According to r2SCAN+rVV10, RbNaCaCl4 (space group Imma) has a formation energy of -2.41 eV per atom. According to DFT-HSE06, gallium(III) oxide (Ga2O3) (space group C2/m) has a calculated smallest direct gap of 2.913 eV. In experiments on Ga2O3 (β, C2/m), the smallest direct gap is 4.9 eV (ARPES). At the DFT-r2SCAN level, NbNi5 (space group Cmmm) shows a formation energy of -0.15 eV per atom. At the DFT-r2SCAN level, LaAgAu4Ga2 (space group R-3m) shows a states at Fermi level with spin-orbit coupling of 0.33 per eV per atom. According to a model fitted to full electron-phonon transport (PBEsol, on bands fitted to HSE06's), orthorhombic magnesium tin nitride has a best power factor with electrons, as a mean over directions, by a model fitted to full matrix elements of 11 μW/(cm K²). At the r2SCAN+U and HSE06 level, BiNi2ScO6 (space group R3) shows a highest polar longitudinal frequency of 650 cm-1. According to DFT (LDA), PbBi2S4 (space group Cmcm) has an electron effective mass of 0.18 electron masses. At the DFT-r2SCAN level, LaY5Ag4 (space group P4/mmm) shows an interband ε2 (0.5 eV) of 83, an interband ε2 (0.75 eV) of 59, an interband ε2 (1 eV) of 29, an interband ε2 (1.25 eV) of 19, an interband ε2 (1.5 eV) of 14 and an interband ε2 (2 eV) of 11. According to DFT-r2SCAN, Tl2GeSe3 (space group P-1) has a shear modulus of 7 GPa and a Young's modulus of 18 GPa. According to DFT-r2SCAN, the (100) surface of TiNiCuIn (space group F-43m) (ending in half a plane of NiCu over TiIn) has a tensile surface stress averaged over directions of 1.9 N/m. According to r2SCAN shifted to the HSE06 gap, Y3ONTe2 (space group Pnma) has a refractive index at 589 nm (along a) of 2.90, a refractive index at 589 nm (along b) of 3.53 and a refractive index at 589 nm (along c) of 2.85. At the DFT-r2SCAN level, gallium dissolved at low concentration in TaW7 (space group Im-3m) (remark: it replaces W; with a chemical potential of 0.0 eV for the replaced atom) shows a heat of solution from its element of 0.90 eV.